First-principles data

| crystal | space group | system | theory | net magnetic moment μ [μ_B/atom] |
|---|---|---|---|---|
| Fe2Co3Ni4 | C2/m | - | DFT-r2SCAN | 1.55 |
| Cs3TiF8 | Cmcm, No. 63 | - | DFT-r2SCAN | 0.08 |
| Os2Ga5Si | Fmmm, No. 69 | - | DFT-r2SCAN | 0.00 |
| Fe3Zn | Fm-3m, No. 225 | - | DFT (LDA) | 1.63 |
| Ba5Ca3 | P4/mmm, No. 123 | - | DFT-r2SCAN | 0.04 |
| LiAgTiO3 | R3c, No. 161 | - | DFT-HSE06 | 0.00 |
| MgNb3O8 | Cm, No. 8 | - | DFT-r2SCAN | 0.00 |
| ScMnCl5 | C2/c | spins parallel | PBEsol+U | 0.71 |
| ScCoRuSn | F-43m, No. 216 | - | DFT-r2SCAN | 0.00 |
| Bi2PN | P1, No. 1 | - | r²SCAN+rVV10 | 0.00 |
| CrP2Se6 | R3, No. 146 | - | r²SCAN+rVV10 | 0.22 |
| Al8Ta6O27F | P1, No. 1 | - | DFT-r2SCAN | 0.02 |
| Sr2MnZrSe5 | Cmc21 | - | r²SCAN+rVV10 | 0.00 |
| FeRuSi | Cmcm, No. 63 | - | DFT-r2SCAN | 0.96 |
| Ca3InN | Pm-3m | - | DFT-r2SCAN | 0.00 |
| Fe2Pd3Pt | Cmmm, No. 65 | - | DFT-r2SCAN | 1.32 |